Simulation summary

formula & space group & system & method & remark & result & expt. \\
\hline
Sn$_{2}$EuBr$_{6}$ & R$\bar{3}$m & - & r2SCAN+rVV10 & - & DOS at E$_{F}$ 0.19 per eV per atom & - \\
PbCrO4 & P21/c & on the r2SCAN structure & PBEsol-1/2 & - & calculated VBM–CBM gap 2.7 eV & band gap 2.3 eV \\
SiO2 & Cc & F on O's site, site 4a at 0.44 0.44 0.02 & r2SCAN with HSE06 band edges & - & E$_{ZPL}$ (hole capture, initial charge 0) 4.82 eV; E$_{rel}$ (h⁺ capture at q = 0) 2.96 eV; mean energy of the phonons coupled to hole capture by a centre of charge 0 55 meV; lower bound on the HR factor for hole capture at charge 0 53.8; classical energy barrier for hole capture by multiphonon emission at charge 0 0.29 eV; PL peak position for radiative hole capture by the 0 charge state 1.87 eV & - \\
C$_{14}$H$_{14}$BrNO$_{3}$ & P$\bar{1}$ & - & r2SCAN+rVV10 & - & first-neighbor distance r(H–N) 1.02 angstrom; first-neighbor distance r(C–H) 1.08 angstrom; first-neighbor distance r(C–O) 1.22 angstrom; shortest C–C distance 1.36 angstrom; first-neighbor distance r(C–Br) 2.03 angstrom & - \\
Mg3In2S6 & P3m1 & - & r2SCAN+rVV10 & has imaginary modes & frequency of the most unstable phonon mode -50 cm⁻¹; high-frequency edge of the phonon DOS 427 cm⁻¹; ω$_{LO}$,max at Γ 427 cm⁻¹ & - \\
crystalline Zr$_{3}$TaN$_{4}$/a-HfO$_{2}$ gate stack & - & - & r2SCAN with HSE06 band edges & a learned potential made the glass; doubtful & p-SBH 3.331 eV & - \\
Cu$_{2}$BaAs$_{4}$ & Fddd & - & DFT-r2SCAN & - & mean atomic volume 22 Å³ per atom & - \\
VNbP & Pnma & - & DFT-r2SCAN & - & N_4d(E$_{F}$) of Nb in states/(eV·Nb atom) 0.66; N_3d(E$_{F}$) of V in states/(eV·V atom) 0.97; N_3p(E$_{F}$) of P in states/(eV·P atom) 0.076 & - \\
IrNi$_{2}$Mg & Cmmm & - & DFT-r2SCAN & - & plasma frequency 5.19 eV; Fermi velocity v$_{F}$ (rms) 3.90 ×10⁵ m/s; λ × ρ$_{0}$ 7.69 ×10⁻¹⁶ Ω m²; min. plasma freq. 4.73 eV; max. plasma freq. 5.87 eV; product of resistivity and electron mean free path along the most favourable axis 6.32 ×10⁻¹⁶ Ω m² & - \\
TaCrO$_{4}$ & P2$_{1}$/c & - & r2SCAN+U shifted to the HSE06 gap & - & absorption threshold for vertical transitions at α = 1 μm⁻¹ 4.06 eV; calculated absorption onset energy minus bandgap 0.58 eV; absorption threshold for vertical transitions at α = 10 μm⁻¹ 4.59 eV; α$_{dir}$(589 nm) 0.00 per μm; ideal solar conversion efficiency of a 0.5 micron thick PV cell without phonon-assisted absorption 0.1 % & - \\
BiRuAs & P2$_{1}$/c & - & DFT-r2SCAN & - & DOS at E$_{F}$ 0.49 per eV per atom & - \\
Ti2N2S & P-3m1 & no spin & vdW-DF-cx & - & mean atomic volume 12 Å³ per atom & - \\